DFT results

With the RPA on the volume (on r2SCAN's orbitals), we obtain for LiMgN (lithium magnesium nitride) (space group Pnma, #62) a V_RPA of 10.33 Å³ per atom. Calculations on BeAl₂SiN₄ (space group I-42m, #121) with the RPA on the volume (on r2SCAN's orbitals) yield a V_RPA of 9.49 Å³ per atom.